Calculated properties

## CrCoRu2 in P4/mmm
r²SCAN results
site-resolved magnetic moment (Cr): -2.56 μ_B
site-resolved magnetic moment (Co): 1.57 μ_B
site-resolved magnetic moment (Ru): 0.79 μ_B

## monoclinic FrCrF$_{6}$ in C2/m
r2SCAN+U results
site-resolved magnetic moment (Cr): 0.86 μ_B

## VFePd6 in P4/mmm
r²SCAN results
site-resolved magnetic moment (V): 1.55 μ_B
site-resolved magnetic moment (Fe): 3.62 μ_B

## tetragonal Fe$_{7}$Zn in I4/mmm
r²SCAN results
site-resolved magnetic moment (Zn): -0.09 μ_B

## hexagonal Pu$_{3}$Cl$_{3}$F$_{5}$ in P$\bar{6}$2m
r2SCAN+U results
site-resolved magnetic moment (Pu): 4.71 μ_B

## monoclinic RbEu(SO$_{4}$)$_{2}$ in C2/c
r²SCAN results
site-resolved magnetic moment (Eu): 6.02 μ_B

## monoclinic CsFe$_{2}$SnCl$_{8}$ in C2/m
r2SCAN+U+rVV10 results
site-resolved magnetic moment (Fe): 3.69 μ_B

## Eu3WO6(BO3) in P63
r²SCAN results
site-resolved magnetic moment (Eu): 5.96 μ_B

## orthorhombic Ba$_{2}$MgCuZn$_{2}$ in Ibam
r²SCAN results
site-resolved magnetic moment (Ba): 0.05 μ_B

## trigonal PtAlIrO$_{6}$ in P$\bar{3}$1c
r²SCAN results
site-resolved magnetic moment (Pt): 0.09 μ_B
site-resolved magnetic moment (Ir): 0.66 μ_B
site-resolved magnetic moment (O): 0.15 μ_B

## BaPdCr2O8 in P-3
r²SCAN results
site-resolved magnetic moment (Pd): 1.15 μ_B
site-resolved magnetic moment (Cr): 0.12 μ_B

## tetragonal Ca$_{2}$LaInN in P4/mmm
r2SCAN+rVV10 results
site-resolved magnetic moment (La): 0.03 μ_B
site-resolved magnetic moment (In): 0.17 μ_B

## monoclinic Tl$_{2}$CeU$_{2}$Se$_{6}$ in C2/m
r2SCAN+rVV10 results
site-resolved magnetic moment (Ce): 1.03 μ_B
site-resolved magnetic moment (U): 2.34 μ_B

## rhombohedral UIn2TlI6 in R3, #146
r2SCAN+U results
site-resolved magnetic moment (U): 2.86 μ_B

## G-phase Sc$_{6}$Ni$_{16}$Si$_{7}$
r²SCAN results
site-resolved magnetic moment (Sc): 0.03 μ_B

## orthorhombic UTcS$_{3}$ in Pnma
r²SCAN results
site-resolved magnetic moment (U): 1.94 μ_B
site-resolved magnetic moment (Tc): -0.77 μ_B

## orthorhombic VRhPt$_{4}$ in Cmc2$_{1}$
r²SCAN results
site-resolved magnetic moment (V): 0.62 μ_B
site-resolved magnetic moment (Rh): -0.31 μ_B

## MgCoMn3O8 in C2/m
r2SCAN+U results
site-resolved magnetic moment (Co): 0.06 μ_B

## Ce2EuSi2S8 in Cc
r²SCAN results
site-resolved magnetic moment (Eu): 6.81 μ_B

## tetragonal Pt$_{2}$NiAl in I4/mmm
r²SCAN results
site-resolved magnetic moment (Pt): 0.11 μ_B
site-resolved magnetic moment (Ni): 0.80 μ_B

## monoclinic KMg$_{2}$MoF$_{8}$ in C2/m
r2SCAN+U results
site-resolved magnetic moment (Mo): 1.75 μ_B

## cubic K$_{6}$NiBr$_{8}$ in Fm$\bar{3}$m
r2SCAN+U+rVV10 results
site-resolved magnetic moment (Ni): 1.68 μ_B

## NiPd8Cu2 in C2/m
r²SCAN results
site-resolved magnetic moment (Ni): 1.26 μ_B
site-resolved magnetic moment (Cu): 0.04 μ_B

## monoclinic Fe$_{5}$Co$_{2}$Ni$_{3}$ in C2/m
r²SCAN results
site-resolved magnetic moment (Co): 1.94 μ_B